Calculated properties

Crystal	Symmetry	System	Theory	Result
Sr₂GeO₄	P2₁/c	-	HSE06	computed energy band gap 5.5 eV
Li₃Ti₃VO₈	C2/m	-	r²SCAN+U	energy above the convex hull 48 meV/atom; D_calc 3.84 g/cm³
ZrTa₃C₄	Pm3̄m	-	r2SCAN	number of electrons in occupied 4d states per Zr atom 2.9; number of electrons in occupied 5d states per Ta atom 3.6; number of electrons in occupied 2p states per C atom 3.4; occupied C 2p band center relative to the Fermi level -4.52 eV
MnFeF₆	R3̄	on the lattice of MnNiF6	BLYP	magnetization M 0.9 μ_B/atom
orthorhombic Ba2SiO4	Pnma	Ba 3d core level, reference: barium, in space group 229	r2SCAN	core-level-to-VBM binding energy difference 778.14 eV; binding energy shift ΔE_B -2.36 eV; initial-state term of the binding energy shift ΔE_B -4.44 eV; final-state screening contribution to the chemical shift 2.08 eV
Fr₂VI₅	Fmm2	-	r²SCAN+U+rVV10 shifted to the HSE06 gap	n_a(589 nm) 2.17; b-axis refractive index at 589 nm 2.06; index of refraction along c at a wavelength of 589 nm 2.09
In2PuCl6	P21/c	-	r²SCAN+U	size of the spin moment per plutonium atom with spin-orbit interaction included 3.70 μB; net μ_spin (SOC) 3.86 μB per formula unit
RaCe₂Te₃	P3̄m1	-	r²SCAN+rVV10	size of the spin moment per cerium atom with spin-orbit interaction included 1.13 μB; net μ_spin (SOC) 2.45 μB per formula unit
MnFe₃O₅	Cmcm	-	r²SCAN+U	energy offset ΔE to the next same-spin valence band 0.00 eV
TlMn₃Se₅	C2/m	-	r2SCAN	magnetization M 1.3 μ_B/atom
Y₂SeH₄	R3̄m	on the lattice of Y2SH4	r2SCAN	wavenumber of the lowest-lying optical phonon at the Brillouin zone centre (negative if imaginary) 121.0 cm-1; mean clamped-ion dielectric constant 7.478; directionally averaged long-wavelength refractive index 2.735
Rb2Li14Pb3O14	Immm	Rb on Li's site, site 16o at 0.23 0.34 0.13	r²SCAN with HSE06 band edges	zero-phonon energy for electron capture at a centre of charge +1 2.34 eV; reorganization energy for electron capture by the q = +1 defect 1.03 eV; average phonon energy for electron capture in charge state +1 57 meV; lower bound on the Huang–Rhys factor S for electron capture in charge state +1 18.3; configuration-coordinate crossing-point barrier for electron capture by the +1 charge state 0.41 eV; PL peak position for radiative electron capture by the +1 charge state 1.31 eV